1. Y₅Mo₂O₁₂ (No. 12), under uniaxial strain of +3% in the [100] direction: DFT (r2SCAN) distance from Mo to its farthest first-shell neighbor 2.108 Å, mean transverse strain ε_trans -0.841 %